| Compound | Space group | System | Method | Remark | Result |
|---|---|---|---|---|---|
| Mo2NbC3 | P-62c, no. 190 | - | HSE06 | - | energy of formation -0.2 eV per atom |
| BeMgSe2 | Pna2_1, no. 33 | - | r2SCAN+rVV10 | - | shear modulus 29 GPa; Young's modulus 76 GPa |
| CuN2F2 | C2/m, no. 12 | - | r2SCAN+rVV10 | - | field gradient Vzz (Cu) -18.8 ×10²¹ V/m²; field gradient's asymmetry (Cu) 0.21; quadrupole coupling size (Cu) 100 MHz; highest NQR line (Cu) 50.4 MHz; field gradient Vzz (N) -11.4 ×10²¹ V/m²; field gradient's asymmetry (N) 0.01 |
| ekanite (ThCa2Si8O20) | - | V(Ca) defect | r2SCAN with HSE06 band edges | further charges may be stable | zero phonon line (electron capture at charge -1) 4.03 eV; relaxation energy (electron capture at charge -1) 1.66 eV; mean phonon energy (electron capture at charge -1) 79 meV; lower bound on the Huang Rhys factor (electron capture at charge -1) 21.1; classical barrier to nonradiative capture (electron capture at charge -1) 0.85 eV; emission peak if radiative (electron capture at charge -1) 2.37 eV |
| Fe2PdTe4 | C2/m, no. 12 | - | HSE06 | - | largest spin moment on one atom 2.911 μB |
| CaOsO4 | Cmcm | - | r2SCAN | - | nearest neighbours (Os–O) 1.88 Å; nearest neighbours (Ca–O) 2.36 Å |
| magnesia | P6_3mc, no. 186 | - | r2SCAN | - | electron density of states mass 0.36 m_e; effective density of conduction states at 300 K 5.5e+18 per cm³; distance to the next conduction band 1.83 eV; hole mass 3.1 m_e; hole density of states mass 4.9 m_e; effective density of valence states at 300 K 2.7e+20 per cm³ |
| C11H8Br2N4 | Cc, no. 9 | - | r2SCAN+rVV10 | - | energy above hull 331 meV/atom; cohesive energy 4.99 eV/atom; density 2.09 g/cm³ |
| Ga2SrBr6 | R3, no. 146 | - | r2SCAN+rVV10 | - | mean electron mass 1.10 electron masses |
| CuBa2O2Cl | R-3m, no. 166 | at T = 300 K | r2SCAN | - | frequency below which heat is carried (50%) 51 cm-1; frequency below which heat is carried (90%) 98 cm-1 |
| Sb2SSeTe | P2_1/m, no. 11 | under biaxial strain of +3% in the (010) plane, other dimensions fixed | evGW@r2SCAN | - | calculated smallest direct gap 0.906 eV |
| MoCs2Br6 | P-3m1, no. 164 | - | SCAN | - | net moment 0.2 μB per atom |